First-principles data

When Cs2LiCrI6 (P-3m1) is calculated with r2SCAN+U+rVV10, the m*_DOS (electrons) is 5.0 m_e, the conduction-band effective DOS at 300 K is 2.8e+20 per cm³, the separation between the lowest conduction band and the next one of the same spin is 0.13 eV, the hole effective mass is 1.0 m_e, the hole density-of-states effective mass is 0.98 m_e and the VB effective density of states at 300 K is 2.4e+19 per cm³.
When triclinic Na₂LiTiCl₆ (No. 1) is calculated with r2SCAN+U, the m*_DOS (electrons) is 8.9 m_e, the conduction-band effective DOS at 300 K is 6.6e+20 per cm³, the separation between the lowest conduction band and the next one of the same spin is 0.01 eV, the energy separation to the opposite-spin conduction band minimum is 0.64 eV, the hole effective mass is 11 m_e and the hole density-of-states effective mass is 7.4 m_e.
We ran r2SCAN+U on triclinic RbMnCr₂O₈ (No. 2) and found that its m*_DOS (electrons) is 11 m_e, its conduction-band effective DOS at 300 K is 9.4e+20 per cm³, its separation between the lowest conduction band and the next one of the same spin is 0.59 eV, its hole effective mass is 6.8 m_e, its hole density-of-states effective mass is 5.4 m_e and its VB effective density of states at 300 K is 3.2e+20 per cm³.
When triclinic Sr₄CuMn₂O₉ (No. 1) is calculated with r2SCAN+U, the m*_DOS (electrons) is 13 m_e, the conduction-band effective DOS at 300 K is 1.2e+21 per cm³, the separation between the lowest conduction band and the next one of the same spin is 0.08 eV, the energy separation to the opposite-spin conduction band minimum is 0.73 eV, the hole effective mass is 20 m_e and the hole density-of-states effective mass is 7.3 m_e.
We ran r2SCAN+rVV10 on monoclinic C₁₀H₆I₂ (No. 9) and found that its m*_DOS (electrons) is 3.1 m_e, its conduction-band effective DOS at 300 K is 1.4e+20 per cm³, its energy distance from the lowest conduction band to the next is 0.05 eV, its hole effective mass is 7.6 m_e, its hole density-of-states effective mass is 5.2 m_e and its VB effective density of states at 300 K is 3e+20 per cm³.
We ran r²SCAN on YScO2Se (P21/m) and found that its m*_DOS (electrons) is 1.3 m_e, its conduction-band effective DOS at 300 K is 3.7e+19 per cm³, its energy distance from the lowest conduction band to the next is 0.00 eV, its hole effective mass is 0.78 m_e, its hole density-of-states effective mass is 1.9 m_e and its VB effective density of states at 300 K is 6.4e+19 per cm³.
When orthorhombic FeAl₄O₇ (No. 63) is calculated with r2SCAN+U, the m*_DOS (electrons) is 0.45 m_e, the conduction-band effective DOS at 300 K is 7.6e+18 per cm³, the separation between the lowest conduction band and the next one of the same spin is 0.68 eV, the hole density-of-states effective mass is 29 m_e, the VB effective density of states at 300 K is 4e+21 per cm³ and the splitting between the top valence band and the next same-spin band is 0.01 eV.
When rhombohedral Rb₃Y₃TiSe₈ (No. 166) is calculated with r2SCAN+rVV10, the m*_DOS (electrons) is 2.2 m_e, the conduction-band effective DOS at 300 K is 8.3e+19 per cm³, the energy distance from the lowest conduction band to the next is 0.05 eV, the hole effective mass is 0.68 m_e, the hole density-of-states effective mass is 1.6 m_e and the VB effective density of states at 300 K is 5.2e+19 per cm³.